DFT results

* TiAu3 (Pmmn): EAM (force field) Voigt–Reuss–Hill shear modulus 26.56 GPa, Young's modulus (Voigt–Reuss–Hill average) 75.12 GPa, Poisson's ratio from the Hill-averaged bulk and shear moduli 0.414, longitudinal wave velocity of the polycrystalline aggregate 3.460 km s⁻¹, polycrystalline transverse sound velocity 1.326 km s⁻¹, Debye temperature derived from elastic moduli 172.3 K
* β-Y2Si2O7 (C2/m), Cd substituting for Si, 1 in 6: r²SCAN substitution energy 11.14 eV
* ordered Mg0.25Hg0.5Zn0.25Te (R3m): r²SCAN (remark: without LO-TO splitting) highest-frequency Γ mode without LO–TO splitting 262 cm⁻¹
* TlNiNpS3 (P21/m): r²SCAN DOS at the Fermi level 0.20 per eV per atom
* Ca4Mg2As2BiSb (Cm), uniaxially strained by -0.5% along [001]: r²SCAN electron effective mass 0.33 m0
* CdSr2MoO5 (Immm): SevenNet-0 (machine-learned potential) (remark: doubtful: it relaxed to a cell whose proportions differ from the given one's by over 8%) lowest zone-center optical phonon frequency (negative if imaginary) -209.4 cm⁻¹
* La3Ge2Si2 (C2/m): r²SCAN bulk elastic modulus 71 GPa
* AgRhAsO6 (P-31c): r²SCAN As 4p electron count per atom (filled states) 1.1, centroid of the occupied As 4p PDOS (EF = 0) -6.19 eV, O 2p electron count per atom (filled states) 4.8, centroid of the occupied O 2p PDOS (EF = 0) -3.67 eV